Computed values

We ran r2SCAN meta-GGA on La4Zn2O (112) (I4/mmm) and found that its surface energy is 0.90 J/m2.
When substitutional Al on the Ge site in CaGe4O9 (C2) (Wyck. 4c, x/a = 0.22, y/b = 0.29, z/c = 0.32) is calculated with r²SCAN with HSE06 band edges (remark: further charges may be stable), the unpaired electrons (charge 0) is 1 and the unpaired electrons (charge -1) is 0.00.
We ran HSE06 + SOC on conduction-band electrons in Mg6Bi2PN (Fm-3m) and found that its Seebeck coefficient at 600 K (doping 1e+18 per cm³) is -493 μV/K, its Seebeck coefficient at 600 K (doping 1e+19 per cm³) is -306 μV/K and its Seebeck coefficient at 600 K (doping 1e+20 per cm³) is -143 μV/K.
When RbYbHfF7 (Cmcm) is calculated with r2SCAN meta-GGA, the calculated band gap is 0.00 eV.
When CsSr2UO5 (Immm) is calculated with HSE06 hybrid DFT, the calculated least direct gap is 3.75 eV.
When AgZn5Ga4 (R-3m) is calculated with SOGGA, the calculated band gap is 0.00 eV.
We ran HSE06 hybrid DFT on MgIr2O6 (P42/mnm) and found that its mean electron mass is 1.60 m_e.
When Sc2Fe3Si (P63/mmc) is calculated with r2SCAN meta-GGA, the width of the hyperbolic range of photon energy is 0.00 eV, the chroma C* is 2, the lightness L* is 80, the redness a* is -1, the yellowness b* is 2 and the share of sunlight that a flat surface absorbs is 41 %.
We ran r2SCAN meta-GGA on HfV2 (I4/mmm) and found that its nearest neighbours (V–V) is 2.73 Å and its nearest neighbours (Hf–V) is 2.87 Å.
We ran r2SCAN meta-GGA on Y3Ga3Al2O12 (Ia-3d) and found that its shear modulus is 101 GPa, its Young's modulus is 256 GPa, its Poisson ratio is 0.26, its density is 5.34 g/cm³, its hydrostatic bulk modulus is 180 GPa and its universal anisotropy index is 0.02.
When a neutral H interstitial in CuTe2Se2 (P-1) (30-atom cell) is calculated with HSE06 hybrid DFT, the density of states within about 0.4 eV of the Fermi level is 0.266 states/eV per atom.
We ran the bands' velocities (r²SCAN, with PBEsol's spin-orbit correction) on Th5As4Te (C2/m) and found that its plasma energy in r2SCAN is 3.99 eV.
We ran HSE06 hybrid DFT on CoSc3N (Pm-3m) and found that its lowest optical phonon at the zone centre (negative if imaginary) is 144.8 cm⁻¹.
When Co2NbTe6 (R3m) is calculated with r²SCAN+rVV10, the energy of formation is -0.22 eV/atom.
We ran r2SCAN meta-GGA on Ru3S8 (R-3) and found that its field gradient Vzz (Ru) is 3.92 ×10²¹ V/m², its field gradient's asymmetry (Ru) is 0.38, its quadrupole coupling size (Ru) is 43.6 MHz and its highest NQR line (Ru) is 12.8 MHz.
When substitutional C on the Sb site in half-Heusler niobium iron antimonide (optimal growth conditions for forming the defect) is calculated with r²SCAN with HSE06 band edges (remark: further charges may be stable), the formation energy with Fermi level at valence band top (charge +1) is 6.25 eV and the formation energy with Fermi level at valence band top (charge -1) is 6.24 eV.
When Ta6O (C2/m) (+2.4% biaxial strain in (001), no Poisson relaxation) is calculated with HSE12s+SOC, the calculated band gap is 0.00 eV.
We ran r2SCAN meta-GGA on LiScIrSb (F-43m) and found that its mean electron mass is 1.30 m_e.
When PuBr3-type neodymium bromide is calculated with r²SCAN+rVV10, the elastic constant (C44) is 8.1 GPa, the elastic constant (C55) is 25.7 GPa and the elastic constant (C66) is 12.4 GPa.
When a Zn3P2 (001)/LaBO3 (100) stack is calculated with r²SCAN+rVV10, the work of separation is 0.87 J/m², the shortest distance across is 1.92 Å and the interface dipole is 0.76 eV.
We ran r2SCAN meta-GGA on Cs2H6TeO6Cl2 (P21/c) and found that its volume is 15.6 Å³/atom.
We ran r²SCAN+rVV10 on Bi2CrSe4 (C2/m) and found that its calculated band gap with spin-orbit coupling is 0.00 eV.
When Ba2GdInTe5 (Cmc21) is calculated with r2SCAN meta-GGA, the cohesive energy is 3.99 eV per atom.
When sodium pentasulfide (Pnma) (T/K = 300) is calculated with r2SCAN meta-GGA, the lattice thermal conductivity (a) is 0.89 W/(m K), the lattice thermal conductivity (b) is 0.81 W/(m K) and the lattice thermal conductivity (c) is 0.89 W/(m K).